{"formula": "W2Re", "sg": "Cmmm", "xc": "HSE06", "volume of the unit cell (Z = 4) [Å³]": 184.8}
{"formula": "Li3Ni2FeO6", "sg": "C2/m", "xc": "r2SCAN", "volume of the unit cell (24 atoms) [Å³]": 205.9}
{"formula": "TlPO4", "sg": "I-4", "xc": "HSE06", "remark": "doubtful: it relaxed to a cell whose proportions differ from the given one's by over 8%", "volume of the unit cell [Å³]": 216.6, "number of atoms in the cell": 12}
{"formula": "MgCu6Al", "sg": "Amm2", "xc": "PET-OMAD-S (machine-learned potential)", "volume of the unit cell (Z = 2) [Å³]": 197.9, "volume per atom [Å³]": 12.37}
{"formula": "Ni2CoIn2", "sg": "P-3m1", "xc": "PBEsol", "volume of the unit cell (5 atoms) [Å³]": 76.56, "volume per atom [Å³]": 15.31}
{"formula": "AuIn5Se8", "sg": "C2", "xc": "r2SCAN+rVV10", "volume of the unit cell (28 atoms) [Å³]": 787.1, "volume per atom [Å³]": 28.11}
{"formula": "Co2Fe3Ni2", "sg": "R3m", "xc": "SevenNet-l3i5 (machine-learned potential)", "volume of the unit cell (hexagonal axes) [Å³]": 234.3, "number of formula units Z": 3}
{"formula": "Sc3IrGa3Ge2", "sg": "P-62m", "xc": "r2SCAN", "volume of the unit cell [Å³]": 156.1, "number of formula units Z": 1}
{"formula": "rock-salt SnS", "xc": "PBEsol", "volume of the unit cell [Å³]": 189.6, "number of formula units Z": 4}
{"formula": "RbLiLa2O4", "sg": "R3m", "xc": "r2SCAN", "volume of the unit cell (hexagonal axes) [Å³]": 428.2, "number of formula units Z": 3}
{"formula": "rhombohedral KNbO3", "sg": "R3m", "xc": "r2SCAN", "volume of the unit cell (hexagonal axes, 15 atoms) [Å³]": 195.2}
{"formula": "MgLuAlO4", "sg": "R3m", "xc": "PBEsol", "volume of the unit cell (hexagonal axes, 21 atoms) [Å³]": 240.6, "volume per atom [Å³]": 11.46}
{"formula": "BaNdN", "sg": "P4/nmm", "xc": "MACE-MPA-0 (machine-learned potential)", "remark": "doubtful: it relaxed to a cell whose proportions differ from the given one's by over 8%", "volume of the unit cell [Å³]": 205.4, "number of atoms in the cell": 6, "volume per atom [Å³]": 34.24}
{"formula": "Sr2PbS3", "sg": "P-3m1", "xc": "SCAN+rVV10", "volume of the unit cell (6 atoms) [Å³]": 162.2, "volume per atom [Å³]": 27.03}
{"formula": "SrMg2ZnGe", "sg": "I4mm", "xc": "r2SCAN", "volume of the unit cell [Å³]": 234.3, "number of atoms in the cell": 10, "volume per atom [Å³]": 23.43}
{"formula": "Cs2TiCl6", "sg": "Fm-3m", "xc": "PBEsol", "volume of the unit cell [Å³]": 1054, "number of atoms in the cell": 36, "volume per atom [Å³]": 29.28}
{"formula": "L12 Pt3Ga", "sg": "Pm-3m", "xc": "PBE", "volume of the unit cell [Å³]": 61.44, "number of atoms in the cell": 4}
{"formula": "In2Al2Sb2O7", "sg": "P-3m1", "xc": "HSE06", "volume of the unit cell (13 atoms) [Å³]": 238.9}
{"formula": "Ca4SnGeSe6", "sg": "C2/m", "xc": "PBEsol", "volume of the unit cell [Å³]": 601.5, "number of formula units Z": 2}
{"formula": "SO2", "sg": "P42/mnm", "xc": "vdW-DF3-opt2", "volume of the unit cell (6 atoms) [Å³]": 62.68}
{"formula": "Li2AuSCl", "sg": "Pnma", "xc": "r2SCAN", "volume of the unit cell (20 atoms) [Å³]": 454.2}
{"formula": "CaCO3", "sg": "C2", "xc": "r2SCAN0", "volume of the unit cell (60 atoms) [Å³]": 740.4}
{"formula": "Ca3MgSe4", "sg": "Pm-3m", "xc": "PBEsol", "volume of the unit cell (Z = 1) [Å³]": 193.9, "volume per atom [Å³]": 24.23}
{"formula": "ZrGeO4", "sg": "Cmmm", "xc": "r2SCAN", "volume of the unit cell (Z = 2) [Å³]": 133.4, "volume per atom [Å³]": 11.12}
{"formula": "SrP2PtO6", "sg": "R-3m", "xc": "LDA", "volume of the unit cell (hexagonal axes, 30 atoms) [Å³]": 364.2, "volume per atom [Å³]": 12.14}
{"formula": "Li2SnO3", "sg": "Cmc21", "xc": "PBEsol", "volume of the unit cell (Z = 4) [Å³]": 286.5}
{"formula": "V2TiSiC4", "sg": "P3m1", "xc": "vdW-DF3-opt1", "volume of the unit cell [Å³]": 91.58, "number of atoms in the cell": 8}
{"formula": "SiSeS", "sg": "P21", "xc": "rVV10", "volume of the unit cell [Å³]": 301.6, "number of formula units Z": 4}
{"formula": "CdHgTe2", "sg": "P3m1", "xc": "PBE", "volume of the unit cell [Å³]": 146.5, "number of atoms in the cell": 4}
{"formula": "KCdCO3F", "sg": "P-6m2", "xc": "PET-OMat-S (machine-learned potential)", "volume of the unit cell (Z = 1) [Å³]": 102.9}
{"formula": "VFeSb", "sg": "P63/mmc", "xc": "OFR2", "remark": "doubtful", "volume of the unit cell (6 atoms) [Å³]": 86.38}
{"formula": "HfTi3O8", "sg": "Cm", "xc": "PBE", "volume of the unit cell (24 atoms) [Å³]": 308.3}